r2SCAN+rVV10 with HSE06 band edges run on cubic C(110)/Lu2O3(110) interface finished: valence-band offset (C minus Lu2O3) = 1.34 eV, conduction-band offset (C minus Lu2O3) = 0.928 eV
r2SCAN+rVV10 with HSE06 band edges run on Ba3In2O6(001)/SnTe(100) interface finished: valence-band offset (Ba3In2O6 minus SnTe) = -2.60 eV, conduction-band offset (Ba3In2O6 minus SnTe) = -0.735 eV
r2SCAN+rVV10 with HSE06 band edges run on BaSnO3(100)/hexagonal CdS(10-10) interface finished: valence-band offset (BaSnO3 minus CdS) = -1.52 eV, conduction-band offset (BaSnO3 minus CdS) = -1.13 eV
r2SCAN+rVV10 with HSE06 band edges run on LaYO3(100)/LiAlSi(110) interface finished: valence-band offset (LaYO3 minus LiAlSi) = -3.74 eV, conduction-band offset (LaYO3 minus LiAlSi) = 2.15 eV
r2SCAN+rVV10 with HSE06 band edges run on P63/mmc AgCoO2(10-14) on Pnnm FeAs2(010) finished: valence-band offset (AgCoO2 minus FeAs2) = -0.451 eV, conduction-band offset (AgCoO2 minus FeAs2) = 1.02 eV
r2SCAN+rVV10 with HSE06 band edges run on MoO3(100)/InAs(110) interface, coincidence cell 2 finished: valence-band offset (MoO3 minus InAs) = -2.42 eV, conduction-band offset (MoO3 minus InAs) = 0.494 eV
r2SCAN+rVV10 with HSE06 band edges run on R-3m AgScO2(0001) on P-4m2 InGaP2(112) [zincblende (110)] finished: valence-band offset (AgScO2 minus InGaP2) = -0.54 eV, conduction-band offset (AgScO2 minus InGaP2) = 1.20 eV
r2SCAN+rVV10 run on BeS(111)A/BAs(111)B interface, coincidence cell 4 (remark: not checked against measurements) finished: valence-band offset (BeS minus BAs) = -1.91 eV
r2SCAN+rVV10 with dielectric-dependent hybrid r2SCAN band edges run on F-43m GaP(100) on P-4m2 InGaP2(001) [zincblende (100)], fit 3 (remark: not checked against measurements) finished: valence-band offset (GaP minus InGaP2) = -0.12 eV, conduction-band offset (GaP minus InGaP2) = 0.29 eV
r2SCAN+rVV10 with HSE06 band edges run on ZrGeO4(001)/NdBO3(101) interface (remark: 4f levels left out) finished: valence-band offset (ZrGeO4 minus NdBO3) = -0.524 eV, conduction-band offset (ZrGeO4 minus NdBO3) = -1.12 eV
hybrid DFT (HSE06) run on CuInSe2(110)/CuBr(110) interface (remark: not checked against measurements) finished: valence-band offset (CuInSe2 minus CuBr) = 0.15 eV, conduction-band offset (CuInSe2 minus CuBr) = -1.29 eV
r2SCAN+rVV10 with HSE06 band edges run on Al4C3(0001)/rhombohedral MoS2(0001) interface finished: valence-band offset (Al4C3 minus MoS2) = 0.75 eV, conduction-band offset (Al4C3 minus MoS2) = 1.48 eV
r2SCAN+rVV10 with HSE06 band edges run on Bi2Te2S(0001)/tetragonal HfO2(101) interface finished: valence-band offset (Bi2Te2S minus HfO2) = 2.87 eV
r2SCAN+rVV10 with HSE06 band edges run on CaZn2P2(10-11)/Si3Ge(110) [diamond structure (100)] interface finished: valence-band offset (CaZn2P2 minus Si3Ge) = -0.21 eV, conduction-band offset (CaZn2P2 minus Si3Ge) = 0.46 eV
r2SCAN+rVV10 with HSE06 band edges run on LaCuOSe(102)/AlAs(110) interface finished: valence-band offset (LaCuOSe minus AlAs) = -0.04 eV, conduction-band offset (LaCuOSe minus AlAs) = 0.61 eV
r2SCAN+rVV10 with HSE06 band edges run on CdSnP2(101)/CuInSe2(101) interface, coincidence cell 2 (remark: this method missed its lab check) finished: valence-band offset (CdSnP2 minus CuInSe2) = 0.30 eV, conduction-band offset (CdSnP2 minus CuInSe2) = 0.76 eV